formula; space group; method; result
MgMn3TiO8; C2/m; r²SCAN+U; "occupation n_3d per Mn atom 4.9; DOS-weighted average of E − E_VBM over occupied Mn 3d states -3.97 eV; occupation n_3d per Ti atom 1.9; DOS-weighted average of E − E_VBM over occupied Ti 3d states -4.42 eV; occupation n_2p per O atom 5.0; DOS-weighted average of E − E_VBM over occupied O 2p states -3.65 eV"
CaBi2NpO8; Cmmm; r2SCAN; "occupation n_6s per Bi atom 1.5; occupied Bi 6s band center relative to the Fermi level -9.03 eV; occupation n_6p per Bi atom 1.1; occupied Bi 6p band center relative to the Fermi level -4.90 eV; occupation n_6d per Np atom 1.6; occupied Np 6d band center relative to the Fermi level -4.36 eV"
AlSeCl7; P1; r²SCAN+rVV10; "occupation n_3p per Al atom 1.5; occupation n_4p per Se atom 2.9; occupation n_3p per Cl atom 5.3; DOS-weighted average of E − E_VBM over occupied Cl 3p states -1.56 eV"
Ta4GaAlB2; P-6m2; r2SCAN; "occupation n_3p per Al atom 2.2; occupied Al 3p band center relative to the Fermi level -2.88 eV; occupation n_2p per B atom 2.5; occupied B 2p band center relative to the Fermi level -3.31 eV"
Ba2PrSbO6; R-3; r2SCAN; "occupation n_5p per Ba atom 5.9; DOS-weighted average of E − E_VBM over occupied Ba 5p states -10.69 eV; occupation n_5d per Pr atom 1.4; DOS-weighted average of E − E_VBM over occupied Pr 5d states -2.21 eV; occupation n_5s per Sb atom 0.7; DOS-weighted average of E − E_VBM over occupied Sb 5s states -6.91 eV"
FeCo2; P4/mmm; r2SCAN; "occupation n_3d per Fe atom 6.7; occupied Fe 3d band center relative to the Fermi level -3.36 eV; occupation n_3d per Co atom 7.7; occupied Co 3d band center relative to the Fermi level -3.05 eV"
Ca2NF; Fd-3m; r2SCAN; "occupation n_2p per N atom 4.9; DOS-weighted average of E − E_VBM over occupied N 2p states -0.51 eV; occupation n_2p per F atom 5.8; DOS-weighted average of E − E_VBM over occupied F 2p states -6.32 eV"
magnesium aluminum oxide (MgAl2O4); Imma; r2SCAN; "occupation n_3p per Al atom 0.7; DOS-weighted average of E − E_VBM over occupied Al 3p states -3.62 eV; occupation n_2p per O atom 5.3; DOS-weighted average of E − E_VBM over occupied O 2p states -2.34 eV"
C11H23N3OS2; P-1; r²SCAN+rVV10; "occupation n_2p per C atom 2.8; DOS-weighted average of E − E_VBM over occupied C 2p states -5.97 eV; occupation n_1s per H atom 0.6; DOS-weighted average of E − E_VBM over occupied H 1s states -6.00 eV; occupation n_2p per O atom 4.7; DOS-weighted average of E − E_VBM over occupied O 2p states -4.55 eV"
Ca3Au2Si3; Cmcm; r2SCAN; "occupation n_5d per Au atom 9.7; occupied Au 5d band center relative to the Fermi level -5.25 eV; occupation n_3p per Si atom 3.6; occupied Si 3p band center relative to the Fermi level -2.47 eV"
Sc2Ni2Pd; P4/mbm; r2SCAN; "occupation n_3d per Sc atom 1.8; occupied Sc 3d band center relative to the Fermi level -2.36 eV; occupation n_3d per Ni atom 8.9; occupied Ni 3d band center relative to the Fermi level -2.03 eV; occupation n_4d per Pd atom 9.4; occupied Pd 4d band center relative to the Fermi level -3.12 eV"
Cu3Ag; P21/m; r2SCAN; "occupation n_3d per Cu atom 9.8; occupied Cu 3d band center relative to the Fermi level -2.81 eV; occupation n_4d per Ag atom 9.8; occupied Ag 4d band center relative to the Fermi level -5.27 eV"
C7H10N2O2; P-1; r²SCAN+rVV10; "occupation n_2p per N atom 3.2; DOS-weighted average of E − E_VBM over occupied N 2p states -3.84 eV"
CrV2O4; I41/a; r²SCAN+U; "occupation n_3d per Cr atom 4.4; DOS-weighted average of E − E_VBM over occupied Cr 3d states -1.76 eV; occupation n_3d per V atom 3.2; DOS-weighted average of E − E_VBM over occupied V 3d states -2.99 eV; occupation n_2p per O atom 5.0; DOS-weighted average of E − E_VBM over occupied O 2p states -5.20 eV"
Zn4InGaO7; P63/mmc; r2SCAN; "occupation n_4s per Ga atom 0.5; DOS-weighted average of E − E_VBM over occupied Ga 4s states -6.69 eV; occupation n_4p per Ga atom 0.7; DOS-weighted average of E − E_VBM over occupied Ga 4p states -4.64 eV; occupation n_2p per O atom 5.2; DOS-weighted average of E − E_VBM over occupied O 2p states -2.88 eV"
AgGaTe2; P21/c; r²SCAN+rVV10; "occupation n_4d per Ag atom 9.9; DOS-weighted average of E − E_VBM over occupied Ag 4d states -3.96 eV; occupation n_4s per Ga atom 1.2; DOS-weighted average of E − E_VBM over occupied Ga 4s states -7.05 eV; occupation n_4p per Ga atom 1.9; occupation n_5s per Te atom 1.7"
K3Tl2GaBr6; C2/m; r²SCAN+rVV10; "occupation n_3p per K atom 6.0; DOS-weighted average of E − E_VBM over occupied K 3p states -12.37 eV; occupation n_6s per Tl atom 2.0; DOS-weighted average of E − E_VBM over occupied Tl 6s states -3.38 eV; occupation n_6p per Tl atom 0.8; occupation n_4s per Ga atom 2.0"
Ta3Ir4Al; P4/mmm; r2SCAN; "occupation n_5d per Ta atom 3.9; occupied Ta 5d band center relative to the Fermi level -2.97 eV; occupation n_5d per Ir atom 8.0; occupied Ir 5d band center relative to the Fermi level -3.44 eV; occupation n_3p per Al atom 2.3; occupied Al 3p band center relative to the Fermi level -4.83 eV"
Rh2In2Sn; P4/mbm; r2SCAN; "occupation n_4d per Rh atom 8.5; occupied Rh 4d band center relative to the Fermi level -2.49 eV; occupation n_5s per In atom 1.0; occupied In 5s band center relative to the Fermi level -6.36 eV; occupation n_5p per In atom 2.0; occupied In 5p band center relative to the Fermi level -3.82 eV"
Co2PdGa3; P4/mmm; r2SCAN; "occupation n_3d per Co atom 8.0; occupied Co 3d band center relative to the Fermi level -1.85 eV; occupation n_4d per Pd atom 9.3; occupied Pd 4d band center relative to the Fermi level -3.86 eV; occupation n_4s per Ga atom 1.0; occupied Ga 4s band center relative to the Fermi level -7.83 eV"
MnMoO3(SeO3)·H2O; P-1; r²SCAN+U; "occupation n_3d per Mn atom 5.1; DOS-weighted average of E − E_VBM over occupied Mn 3d states -2.42 eV; occupation n_4d per Mo atom 3.3; DOS-weighted average of E − E_VBM over occupied Mo 4d states -5.58 eV; occupation n_1s per H atom 0.3; DOS-weighted average of E − E_VBM over occupied H 1s states -8.27 eV"
Sc6PdIn5; Cmmm; r2SCAN; "occupation n_3d per Sc atom 1.8; occupied Sc 3d band center relative to the Fermi level -1.50 eV; occupation n_4d per Pd atom 9.3; occupied Pd 4d band center relative to the Fermi level -3.13 eV; occupation n_5s per In atom 1.2; occupied In 5s band center relative to the Fermi level -5.91 eV"
C14H13BrO4; P-1; r²SCAN+rVV10; "occupation n_4p per Br atom 5.0; DOS-weighted average of E − E_VBM over occupied Br 4p states -2.42 eV"
ScNi4Cd; F-43m; r2SCAN; "occupation n_3d per Sc atom 2.1; occupied Sc 3d band center relative to the Fermi level -2.29 eV; occupation n_3d per Ni atom 8.9; occupied Ni 3d band center relative to the Fermi level -1.87 eV; occupation n_4d per Cd atom 9.9; occupied Cd 4d band center relative to the Fermi level -9.13 eV"
Hf3Zr4TaN8; R-3m; r2SCAN; "occupation n_5d per Hf atom 2.3; occupied Hf 5d band center relative to the Fermi level -4.98 eV; occupation n_4d per Zr atom 2.5; occupied Zr 4d band center relative to the Fermi level -4.20 eV; occupation n_5d per Ta atom 3.3; occupied Ta 5d band center relative to the Fermi level -4.47 eV"
C8H10F3N3O4; P1; r²SCAN+rVV10; "occupation n_2p per N atom 3.7; DOS-weighted average of E − E_VBM over occupied N 2p states -6.60 eV; occupation n_2p per F atom 5.1; DOS-weighted average of E − E_VBM over occupied F 2p states -5.98 eV"
LaScRuSi2; I-4m2; r2SCAN; "occupation n_5d per La atom 2.3; occupied La 5d band center relative to the Fermi level -2.31 eV; occupation n_4f per La atom 0.2; occupied La 4f band center relative to the Fermi level -1.73 eV; occupation n_3d per Sc atom 1.8; occupied Sc 3d band center relative to the Fermi level -1.91 eV"
Bi14MoO24; I4/m; r2SCAN; "occupation n_6s per Bi atom 1.7; DOS-weighted average of E − E_VBM over occupied Bi 6s states -7.99 eV; occupation n_6p per Bi atom 1.4; DOS-weighted average of E − E_VBM over occupied Bi 6p states -3.30 eV; occupation n_4d per Mo atom 3.7; DOS-weighted average of E − E_VBM over occupied Mo 4d states -4.01 eV"
CaMnTi(PO4)3; Cc; r²SCAN+U; "occupation n_2p per O atom 5.1; DOS-weighted average of E − E_VBM over occupied O 2p states -3.98 eV"
C18H28MnN6O2S2; P-1; r²SCAN+rVV10; "occupation n_2p per C atom 2.7; DOS-weighted average of E − E_VBM over occupied C 2p states -6.32 eV; occupation n_2p per O atom 4.6; DOS-weighted average of E − E_VBM over occupied O 2p states -5.85 eV; occupation n_3p per S atom 4.3; DOS-weighted average of E − E_VBM over occupied S 3p states -3.23 eV"
Li2SbAsS4; Imma; r2SCAN; "occupation n_3p per S atom 4.8; DOS-weighted average of E − E_VBM over occupied S 3p states -3.00 eV"
RaGa2GeSe6; P1; r²SCAN+rVV10; "occupation n_4s per Ga atom 1.0; DOS-weighted average of E − E_VBM over occupied Ga 4s states -7.01 eV; occupation n_4p per Ga atom 1.8; occupation n_4s per Ge atom 1.3; DOS-weighted average of E − E_VBM over occupied Ge 4s states -9.38 eV; occupation n_4p per Ge atom 2.3"